Simulation summary

Within BLYP, rock-salt indium(II) telluride (under uniaxial strain of -3% in the [111] direction) is found to have a DOS within ~0.2 eV of E$_{F}$ of 0.605 states/eV per atom, a mean Fermi velocity ⟨v$_{F}$⟩ of 7.717 10⁵ m/s, an E$_{strained}$ − E$_{unstrained}$ of 3.665 meV atom⁻¹ and a σ$_{uniaxial}$ (tensile > 0) of -1.111 GPa.

A (100)-oriented surface of ThOsSi$_{3}$ [I4mm, No. 107] (12.6 Å thick layer) was studied in r²SCAN, where its DOS within ~0.2 eV of E$_{F}$ equals 0.406 states/eV per atom.

Within HSE06, AuIn [P$\bar{1}$, No. 2] is found to have a DOS within ~0.2 eV of E$_{F}$ of 0.262 states/eV per atom and a mean Fermi velocity ⟨v$_{F}$⟩ of 11.96 10⁵ m/s.

β-nickel diarsenide was studied in mBEEF, where its DOS within ~0.2 eV of E$_{F}$ equals 0.373 states/eV per atom.

Within PBEsol, a (100) thin film of PdAg$_{4}$Sn (thickness t ≈ 9 Å (ordered-cell indices), Au substitution at the outermost Ag sites) (remark: doubtful) is found to have a DOS within ~0.2 eV of E$_{F}$ of 0.263 states/eV per atom.

Within r²SCAN, Sr$_{2}$WTiO$_{6}$ [C2/m, No. 12] (under uniaxial strain of -2.4% in the [100] direction) is found to have a DOS within ~0.2 eV of E$_{F}$ of 0.283 states/eV per atom, an E$_{strained}$ − E$_{unstrained}$ of 5.745 meV atom⁻¹ and a σ$_{uniaxial}$ (tensile > 0) of -6.087 GPa.

Ca2Ag4Zn3Ga [P-4m2] was studied in r²SCAN (remark: doubtful), where its DOS within ~0.2 eV of E$_{F}$ equals 0.401 states/eV per atom.

Ni$_{2}$Cu [P$\bar{3}$m1, No. 164] (-1.5% isotropic strain within the (0001) plane) was studied in PBEsol, where its DOS within ~0.2 eV of E$_{F}$ equals 1.305 states/eV per atom, its mean Fermi velocity ⟨v$_{F}$⟩ equals 2.552 10⁵ m/s, its spin polarisation near the Fermi level equals -66.29 %, its largest atomic spin magnetic moment equals 0.445 Bohr magnetons, its orbital magnetic moment of the most magnetic element equals 0.037 Bohr magnetons and its E$_{strained}$ − E$_{unstrained}$ equals 6.796 meV atom⁻¹.

Within HSE06, CaMgCu [I4mm, No. 107] (remark: doubtful) is found to have a DOS within ~0.2 eV of E$_{F}$ of 0.525 states/eV per atom.

Within PBEsol+SOC, nickel [Fm$\bar{3}$m, No. 225] (+0.5% isotropic strain within the (110) plane) is found to have a DOS within ~0.2 eV of E$_{F}$ of 1.684 states/eV per atom, a largest atomic spin magnetic moment of 0.607 Bohr magnetons and a largest magnitude of the atomic orbital moment μ$_{L}$ of 0.045 Bohr magnetons. In the lab, unstrained Ni (fcc, Fm-3m) shows an ordered moment of 0.6 μB (for Ni, 0 K, neutron diffraction).

Within PBEsol, ordered MnS$_{0.5}$Te$_{0.5}$ [Pmc2$_{1}$, No. 26] (keeping the Mg$_{2}$STe lattice) is found to have a DOS within ~0.2 eV of E$_{F}$ of 0.351 states/eV per atom, a spin polarisation near the Fermi level of -69.84 % and a largest atomic spin magnetic moment of 4.269 Bohr magnetons.

Within optB88-vdW, ZrTa3Al2 [Fmm2] (on the lattice of ZrTa3Ga2) is found to have a DOS within ~0.2 eV of E$_{F}$ of 0.480 states/eV per atom.

Ni$_{3}$GeSe$_{4}$ [I$\bar{4}$2m, No. 121] was studied in r²SCAN, where its DOS within ~0.2 eV of E$_{F}$ equals 0.721 states/eV per atom.

BaPd2P2 [P4/mmm] was studied in r²SCAN, where its DOS within ~0.2 eV of E$_{F}$ equals 0.245 states/eV per atom, its directionally averaged bare plasma frequency equals 4.468 eV, its bare in-plane plasma frequency ω$_{p}$,ab equals 4.879 eV, its intraband plasma energy for polarisation parallel to the c axis equals 3.504 eV, its bulk resistivity × MFP, directional mean equals 22.16 10⁻¹⁶ Ω m² and its ρλ figure of merit for basal-plane transport equals 18.44 10⁻¹⁶ Ω m².

Ba$_{2}$NiAgN [P4/mmm, No. 123] was studied in PBEsol, where its DOS within ~0.2 eV of E$_{F}$ equals 0.505 states/eV per atom, its G$_{H}$ equals 29.14 GPa, its modulus of elasticity (Hill average) equals 75.26 GPa, its single-crystal elastic constant C11 equals 101.3 GPa, its single-crystal elastic constant C12 equals 25.20 GPa and its single-crystal elastic constant C13 equals 27.70 GPa.

Within GW (G0W0@PBE), Cl [I4/mmm] (remark: doubtful: the k-mesh, or the interpolation on it, may be too coarse) is found to have a DOS within ~0.2 eV of E$_{F}$ of 0.316 states/eV per atom and a mean Fermi velocity ⟨v$_{F}$⟩ of 15.93 10⁵ m/s.

Within HSE06, mercury(II) sulfide [Pm$\bar{3}$m, No. 221] (keeping the PbS lattice) is found to have a DOS within ~0.2 eV of E$_{F}$ of 0.608 states/eV per atom and a mean Fermi velocity ⟨v$_{F}$⟩ of 7.223 10⁵ m/s.

LaRhGa$_{6}$ [P4/mmm, No. 123] was studied in HSE06, where its DOS within ~0.2 eV of E$_{F}$ equals 0.277 states/eV per atom.

TiV$_{2}$N [P4/nmm, No. 129] was studied in r2SCAN+SOC, where its DOS within ~0.2 eV of E$_{F}$ equals 0.715 states/eV per atom.

Within r2SCAN+D3(BJ)-ATM+SOC, Zr$_{3}$AuZn$_{2}$ [P4mm, No. 99] is found to have a DOS within ~0.2 eV of E$_{F}$ of 0.416 states/eV per atom.

Within r2SCAN+SOC, Ta3Mo5 [Im-3m] is found to have a DOS within ~0.2 eV of E$_{F}$ of 0.481 states/eV per atom.

Within HSEsol, MgCu [P4/mmm, No. 123] (keeping the MgNi lattice) is found to have a DOS within ~0.2 eV of E$_{F}$ of 0.229 states/eV per atom and a mean Fermi velocity ⟨v$_{F}$⟩ of 13.89 10⁵ m/s.

vanadium diphosphide [C2/m, No. 12] was studied in r2SCAN+D3(BJ), where its DOS within ~0.2 eV of E$_{F}$ equals 0.133 states/eV per atom.

Within r2SCAN+SOC, SrYZn [I4/mmm, No. 139] is found to have a DOS within ~0.2 eV of E$_{F}$ of 1.375 states/eV per atom.

Within r2SCAN+D3(BJ)-ATM, dizirconium carbide [P$\bar{3}$m1, No. 164] is found to have a DOS within ~0.2 eV of E$_{F}$ of 0.599 states/eV per atom and a mean Fermi velocity ⟨v$_{F}$⟩ of 3.301 10⁵ m/s.

Cu [Fm-3m] (+1% uniaxial strain along [001]) was studied in r2SCAN+D3(BJ)-ATM, where its DOS within ~0.2 eV of E$_{F}$ equals 0.283 states/eV per atom, its mean Fermi velocity ⟨v$_{F}$⟩ equals 11.44 10⁵ m/s, its directionally averaged bare plasma frequency equals 9.311 eV, its bare in-plane plasma frequency ω$_{p}$,ab equals 9.310 eV, its intraband plasma energy for polarisation parallel to the c axis equals 9.313 eV and its bulk resistivity × MFP, directional mean equals 6.526 10⁻¹⁶ Ω m². In the lab, unstrained Cu (Fm-3m) shows a plasma energy of 8.4 eV (300 K, infrared Drude fit), a plasma energy of 9.3 eV (optical constants) and a plasma energy of 9.3 eV (bulk, Drude parameter).

YGe$_{3}$ [Cmcm, No. 63] (under uniaxial strain of +1% in the [010] direction) was studied in WC, where its DOS within ~0.2 eV of E$_{F}$ equals 0.307 states/eV per atom.

Within PBEsol, Ag$_{3}$Au$_{3}$O$_{4}$ [R$\bar{3}$m, No. 166] (+3.6% [0001] uniaxial strain, lateral dimensions fixed) is found to have a DOS within ~0.2 eV of E$_{F}$ of 0.714 states/eV per atom, an E$_{strained}$ − E$_{unstrained}$ of 4.127 meV atom⁻¹ and a σ$_{uniaxial}$ (tensile > 0) of 2.449 GPa.

Within SOGGA, RuPd$_{5}$ [C2/m, No. 12] (under uniaxial strain of -0.8% in the [100] direction) is found to have a DOS within ~0.2 eV of E$_{F}$ of 1.568 states/eV per atom, an E$_{strained}$ − E$_{unstrained}$ of 0.728 meV atom⁻¹ and a σ$_{uniaxial}$ (tensile > 0) of -2.062 GPa.

Within r²SCAN, Mo$_{6}$RuAg [Pm$\bar{3}$, No. 200] is found to have a DOS within ~0.2 eV of E$_{F}$ of 1.143 states/eV per atom.

Within SG4, a (110)-oriented surface of HfTi$_{2}$AlN [Cmcm, No. 63] (6.0 Å thick layer) is found to have a DOS within ~0.2 eV of E$_{F}$ of 1.214 states/eV per atom.

V$_{4}$GaGe [P4/mmm, No. 123] (+2% isotropic strain within the (001) plane) was studied in mBEEF, where its DOS within ~0.2 eV of E$_{F}$ equals 0.822 states/eV per atom, its E$_{strained}$ − E$_{unstrained}$ equals 11.30 meV atom⁻¹ and its mean in-plane stress (negative in compression) equals 6.574 GPa.